SrAgZn2 [Pmn21] by r²SCAN -> energy above the convex hull 54 meV atom⁻¹, cohesive energy (E_coh) 2.12 eV atom⁻¹, density of states at the Fermi level 0.43 per eV per atom, unenhanced Sommerfeld coefficient γ 4.08 mJ/(mol K²), ρ 5.88 g/cm^3
Zn4Au8Y [I4/mmm] by r²SCAN -> energy above the convex hull 1 meV atom⁻¹, cohesive energy (E_coh) 3.26 eV atom⁻¹, density of states at the Fermi level 0.32 per eV per atom, unenhanced Sommerfeld coefficient γ 9.6 mJ/(mol K²), ρ 14.17 g/cm^3, formation enthalpy with spin-orbit coupling -0.388 eV atom⁻¹
Au3La2Ge [Pmm2] by r²SCAN -> energy above the convex hull 30 meV atom⁻¹, cohesive energy (E_coh) 4.57 eV atom⁻¹, density of states at the Fermi level 0.53 per eV per atom, unenhanced Sommerfeld coefficient γ 7.44 mJ/(mol K²), ρ 10.85 g/cm^3, formation enthalpy with spin-orbit coupling -0.924 eV atom⁻¹
Ni2B [P-1] by r²SCAN -> energy above the convex hull 93 meV atom⁻¹, cohesive energy (E_coh) 5.36 eV atom⁻¹, density of states at the Fermi level 0.45 per eV per atom, unenhanced Sommerfeld coefficient γ 3.18 mJ/(mol K²), ρ 7.63 g/cm^3 [lab value: Ni2B (I4/mcm): density 7.9 g/cm³ (298 K)]